Calculated properties

## rhombohedral Zn17ZrMg in R3m, no. 160
r²SCAN results
energy above the hull (EAH): 19 meV/atom
cohesive energy: 1.82 eV/atom
Fermi-level density of states: 0.21 per eV per atom
bare Sommerfeld coefficient: 9.5 mJ/(mol K²)
density: 7.16 g/cm³